LaMnCoGe2 (I-4m2) by r2SCAN meta-GGA -> plasma frequency 0.79 eV, vF,rms 1.73 ×10⁵ m/s, ρ·λ 171 ×10⁻¹⁶ Ω m², lowest free-carrier plasma energy 0.55 eV, largest principal value of ωp 1.12 eV, ρλ product along the best axis 107 ×10⁻¹⁶ Ω m²
δ-Bi2Pt by r²SCAN+rVV10 -> plasma frequency 4.75 eV, vF,rms 7.34 ×10⁵ m/s, ρ·λ 17.4 ×10⁻¹⁶ Ω m², lowest free-carrier plasma energy 4.40 eV, largest principal value of ωp 5.03 eV, ρλ product along the best axis 16.2 ×10⁻¹⁶ Ω m²
Hf6GaAs2 (P-62m) by r2SCAN meta-GGA -> plasma frequency 2.37 eV, vF,rms 4.36 ×10⁵ m/s, ρ·λ 39.1 ×10⁻¹⁶ Ω m², lowest free-carrier plasma energy 1.53 eV, largest principal value of ωp 3.49 eV, ρλ product along the best axis 18.7 ×10⁻¹⁶ Ω m²
intermetallic Zr5Cr (C2/m) by r2SCAN meta-GGA -> plasma frequency 3.03 eV, vF,rms 2.43 ×10⁵ m/s, ρ·λ 14.1 ×10⁻¹⁶ Ω m², lowest free-carrier plasma energy 2.32 eV, largest principal value of ωp 3.87 eV, ρλ product along the best axis 8.95 ×10⁻¹⁶ Ω m²
Ni3Si (nickel silicide) (I4/mmm) by r2SCAN meta-GGA -> plasma frequency 5.31 eV, vF,rms 4.78 ×10⁵ m/s, ρ·λ 8.64 ×10⁻¹⁶ Ω m², lowest free-carrier plasma energy 4.36 eV, largest principal value of ωp 6.82 eV, ρλ product along the best axis 5.27 ×10⁻¹⁶ Ω m²
Mo3SnN (Pm-3m) by r2SCAN meta-GGA -> plasma frequency 4.25 eV, vF,rms 4.32 ×10⁵ m/s, ρ·λ 13.2 ×10⁻¹⁶ Ω m²
MnRhAl2 (P4/mmm) by r2SCAN meta-GGA -> plasma frequency 5.12 eV, vF,rms 6.46 ×10⁵ m/s, ρ·λ 13.3 ×10⁻¹⁶ Ω m², lowest free-carrier plasma energy 4.43 eV, largest principal value of ωp 6.28 eV, ρλ product along the best axis 9.48 ×10⁻¹⁶ Ω m²
BaNiZr2N4 (barium nickel zirconium nitride) (Cmcm) by r2SCAN meta-GGA -> plasma frequency 1.77 eV, vF,rms 3.63 ×10⁵ m/s, ρ·λ 57.9 ×10⁻¹⁶ Ω m², lowest free-carrier plasma energy 0.71 eV, largest principal value of ωp 2.88 eV, ρλ product along the best axis 22.6 ×10⁻¹⁶ Ω m²
Sc3Bi2Sb (Immm) by r²SCAN+rVV10 -> plasma frequency 2.60 eV, vF,rms 6.70 ×10⁵ m/s, ρ·λ 49.8 ×10⁻¹⁶ Ω m², lowest free-carrier plasma energy 2.57 eV, largest principal value of ωp 2.63 eV, ρλ product along the best axis 49.1 ×10⁻¹⁶ Ω m²
Cu3CoS4 (copper cobalt sulfide) (I-42m) by r2SCAN meta-GGA -> plasma frequency 4.09 eV, vF,rms 3.84 ×10⁵ m/s, ρ·λ 13.0 ×10⁻¹⁶ Ω m², lowest free-carrier plasma energy 4.00 eV, largest principal value of ωp 4.13 eV, ρλ product along the best axis 12.3 ×10⁻¹⁶ Ω m²
Nb12Sn3Bi (Pmmm) by r2SCAN meta-GGA -> plasma frequency 2.79 eV, vF,rms 2.06 ×10⁵ m/s, ρ·λ 14.9 ×10⁻¹⁶ Ω m², lowest free-carrier plasma energy 2.71 eV, largest principal value of ωp 2.84 eV, ρλ product along the best axis 14.4 ×10⁻¹⁶ Ω m²
Ti5Bi2As2 (Cmce) by r2SCAN meta-GGA -> plasma frequency 1.77 eV, vF,rms 1.90 ×10⁵ m/s, ρ·λ 32.2 ×10⁻¹⁶ Ω m², lowest free-carrier plasma energy 1.52 eV, largest principal value of ωp 1.93 eV, ρλ product along the best axis 29.3 ×10⁻¹⁶ Ω m²